* Fe<sub>0.75</sub>Mn<sub>0.25</sub>Sn<sub>2</sub> [No. 140], substitutionally disordered alloy: r²SCAN mean absolute spin magnetic moment within Fe atomic spheres 2.49 μ_B, mean absolute spin magnetic moment within Mn atomic spheres 3.31 μ_B
* Zn<sub>0.75</sub>Cr<sub>0.25</sub>Pt<sub>3</sub> [No. 221], substitutionally disordered alloy: r²SCAN mean absolute spin magnetic moment within Cr atomic spheres 3.00 μ_B
* Cr<sub>0.125</sub>Si<sub>0.875</sub>Se<sub>2</sub> [No. 14], substitutionally disordered alloy: r2SCAN+rVV10 mean absolute spin magnetic moment within Cr atomic spheres 2.10 μ_B
* Co<sub>0.75</sub>Ni<sub>0.25</sub>TiO<sub>3</sub> [No. 148], substitutionally disordered alloy: r2SCAN+U mean absolute spin magnetic moment within Co atomic spheres 2.58 μ_B, mean absolute spin magnetic moment within Ni atomic spheres 1.70 μ_B
* Sr<sub>2</sub>V<sub>0.75</sub>Cr<sub>0.25</sub>O<sub>4</sub> [No. 139], substitutionally disordered alloy: r2SCAN+U mean absolute spin magnetic moment within V atomic spheres 0.51 μ_B, mean absolute spin magnetic moment within Cr atomic spheres 2.29 μ_B
* GdV0.25Cr0.75O3 [Pnma], random alloy: r2SCAN+U mean absolute spin magnetic moment within Gd atomic spheres 6.85 μ_B, mean absolute spin magnetic moment within Cr atomic spheres 2.37 μ_B, mean absolute spin magnetic moment within V atomic spheres 1.46 μ_B
* Ag<sub>0.5</sub>Cu<sub>0.5</sub>CrSe<sub>2</sub> [No. 160], substitutionally disordered alloy: r²SCAN mean absolute spin magnetic moment within Cr atomic spheres 2.93 μ_B, mean absolute spin magnetic moment within Se atomic spheres 0.09 μ_B
* Lu0.25Gd1.75O3 [Ia-3], random alloy: r²SCAN mean absolute spin magnetic moment within Gd atomic spheres 6.85 μ_B